Simulation summary

1. Y2Ag2Te3Se in Cm: r²SCAN+rVV10 and r²SCAN maximum longitudinal piezoelectric stress coefficient 0.30 C m⁻², max. longitudinal piezo coefficient d 4.4 pC/N, largest shear component of the piezoelectric strain tensor 12.8 pC/N, hydrostatic piezoelectric strain coefficient (magnitude) 0.9 pC/N, maximum longitudinal piezoelectric voltage coefficient g33* 27.4 mV m/N, highest thickness coupling coefficient k_t² 0.6 %
2. ZrTi2Co in Cmcm: r²SCAN unscreened Drude plasma energy 3.31 eV, minimum principal-axis bare plasma energy ħω_p,min 2.80 eV, lowest volume plasmon energy Ep 15.80 eV, percentage of solar radiation absorbed by an opaque slab 42 %, daylight transmittance of a 10 nm film 16 %, width of the photon-energy range with hyperbolic dispersion 0.00 eV